DFT results

- Zr2S3 [C2/m]: r2SCAN (remark: metallic, and in good metals electrons carry most of the heat) B/G ratio 1.70, longitudinal wave velocity 5.78 km/s, transverse elastic wave velocity vt 3.32 km/s, mean sound velocity vm 3.69 km/s, Debye temperature TD 401 K, κL,min 0.92 W m⁻¹ K⁻¹
- Sr2ZnZrSe5 [Cmc21]: r2SCAN+rVV10 B/G ratio 1.75, longitudinal wave velocity 4.02 km/s, transverse elastic wave velocity vt 2.29 km/s, mean sound velocity vm 2.54 km/s, Debye temperature TD 257 K, κL,min 0.55 W m⁻¹ K⁻¹
- PdPt2Te4 [#12]: r2SCAN (remark: metallic, and in good metals electrons carry most of the heat) B/G ratio 3.15, longitudinal wave velocity 3.27 km/s, transverse elastic wave velocity vt 1.54 km/s, mean sound velocity vm 1.74 km/s, Debye temperature TD 179 K, κL,min 0.42 W m⁻¹ K⁻¹
- SrAl2Te4 [#125]: r2SCAN+rVV10 B/G ratio 1.62, longitudinal wave velocity 3.35 km/s, transverse elastic wave velocity vt 1.95 km/s, mean sound velocity vm 2.17 km/s, Debye temperature TD 201 K, κL,min 0.39 W m⁻¹ K⁻¹